Computed values

Crystal; Space group; Functional; Result
cubic AlAg; No. 221; GAM; "volume of the conventional unit cell 34.09 Å³; number of atoms in the cell 2"
trigonal Si2GeC; No. 156; GGA-PBEsol; "cell volume 60.32 Å³; number of formula units Z 1; volume per atom 15.08 Å³"
rhombohedral Al3GaSc2; No. 166; PET-MAD-S 1.6 (machine-learned potential); "cell volume (hexagonal axes) 314.4 Å³; number of formula units Z 3; volume per atom 17.46 Å³"
CoZrP2; P4/nmm; GGA-PBE; unit cell volume (Z = 2) 115.3 Å³
rhombohedral LaBiO3; No. 161; GGA-PBEsol; "unit cell volume (hexagonal axes, Z = 6) 499.1 Å³; volume per atom 16.64 Å³"
Mo3Sb2; R-3m; r²SCAN; cell volume V (hexagonal axes, Z = 6) 587.7 Å³
La3CuAl3Si2; P-62m; PET-OMat-S (machine-learned potential); cell volume V (9 atoms) 198.2 Å³
orthorhombic InAl2Y6Mg3; No. 71; DFT-LDA; "unit-cell volume 574.6 Å³; number of formula units Z 2; volume per atom 23.94 Å³"
Fe7O8; P-1; r2SCAN+U; unit cell volume (15 atoms) 158.4 Å³
rhombohedral Fe4RbCsO8; No. 146; r²SCAN; "volume of the unit cell (hexagonal axes) 667.8 Å³; number of formula units Z 3; volume per atom 15.90 Å³"
MgAgAs-type PtTiGe; -; GGA-PBE; unit-cell volume (12 atoms) 214.6 Å³
tetragonal silica; No. 141; r²SCAN; "unit cell volume 102.6 Å³; number of formula units Z 4"
triclinic C12H16ClN5O2S; No. 2; r2SCAN+rVV10; "unit cell volume 725.9 Å³; number of atoms in the cell 74"
wurtzite magnesium telluride; -; GGA-PBE; "conventional cell volume (4 atoms) 137.8 Å³; volume per atom 34.46 Å³"
tetragonal lithium gadolinium fluoride; No. 88; B3LYP; unit cell volume (24 atoms) 306.0 Å³
tetragonal ordered ZnS0.5Se0.5; No. 122; GGA-PBEsol; unit-cell volume (16 atoms) 331.5 Å³
cubic lead hexaboride; No. 221; r²SCAN; unit-cell volume (Z = 1) 74.69 Å³
Mg3BeS4; Pmn21; r²SCAN; "unit cell volume 326.1 Å³; number of formula units Z 2"
monoclinic HfSeS; No. 8; r2SCAN+D3(BJ); "unit-cell volume 427.8 Å³; number of formula units Z 6"
hexagonal ZrYO2N; No. 185; r²SCAN; "volume of the conventional unit cell 418.2 Å³; number of formula units Z 6; volume per atom 13.94 Å³"
tetragonal AgPt6Ta; No. 123; r²SCAN; cell volume V (8 atoms) 124.9 Å³
tetragonal Lu4Ac2O8IBr; No. 139; GGA-PBEsol; "unit cell volume 585.1 Å³; number of formula units Z 2"
tetragonal Au2BaS2; No. 141; r2SCAN+rVV10; volume of the conventional unit cell (Z = 4) 526.0 Å³
cubic NbLaBa2O6; No. 225; PET-MAD-S 1.6 (machine-learned potential); "unit cell volume 654.5 Å³; number of formula units Z 4"